1. PtHfIrO6 [Pm]: r2SCAN (remark: the magnetic order is undecided) largest atomic moment 0.30 μB, magnetisation 0.02 T, size of the spin polarisation at Fermi level 33 %, lead of parallel spins over the best other order 0.0 meV per magnetic atom
2. Ti2MoB6 [P6/mmm]: MACE-MPA-0 (machine-learned potential) lowest optical phonon at the zone centre (negative if imaginary) 227.8 cm⁻¹
3. AgPt2S4 [Fd-3m]: HSE06 calculated band gap 0.00 eV
4. Pt9Sn2Ge [P4/mmm]: r2SCAN field gradient Vzz (Sn) 0.86 ×10²¹ V/m², field gradient's asymmetry (Sn) 0.00, field gradient Vzz (Ge) -1.30 ×10²¹ V/m², field gradient's asymmetry (Ge) 0.00, quadrupole coupling size (Ge) 6.16 MHz, highest NQR line (Ge) 1.03 MHz
5. clinopyroxene MgGeO3, mobile holes (h⁺): HSE06+SOC Seebeck coefficient at 900 K (doping 1e+18 per cm³) 787 μV/K, Seebeck coefficient at 900 K (doping 1e+19 per cm³) 588 μV/K, Seebeck coefficient at 900 K (doping 1e+20 per cm³) 390 μV/K, Seebeck coefficient at 900 K (doping 1e+21 per cm³) 194 μV/K
6. MgRhIrZn [F-43m]: r2SCAN interband ε2 (0.5 eV) 45, interband ε2 (0.75 eV) 22, interband ε2 (1 eV) 12, interband ε2 (1.25 eV) 11, interband ε2 (1.5 eV) 6.6, interband ε2 (2 eV) 8.6
7. Zr2TiNi2Pd2As4 [Pm]: r2SCAN plasma frequency 1.13 eV, rms Fermi velocity 2.30 ×10⁵ m/s, resistivity times mean free path 98.5 ×10⁻¹⁶ Ω m², lowest plasma frequency 0.92 eV, highest plasma frequency 1.27 eV, resistivity times mean free path along best axis 76.9 ×10⁻¹⁶ Ω m²
8. Cu2STe [P-4m2]: PET-OMat-S (machine-learned potential) volume 21.1 Å³/atom